DFT results

## YSc2InN4 (Cccm)
DFT-PBE results
unit-cell volume (Z = 4): 410.4 Å³

## ordered Cd0.75Hg0.25Se0.25Te0.75 (R3m)
DFT-PBEsol results
unit-cell volume (hexagonal axes): 790.2 Å³
number of atoms in the cell: 24

## Re2FeAl (Pmmm)
DFT-PBEsol results
unit-cell volume (4 atoms): 53.26 Å³

## W4S4Te3Se (Cm)
r2SCAN+D3(BJ) results
unit-cell volume (24 atoms): 501.3 Å³
volume per atom: 20.89 Å³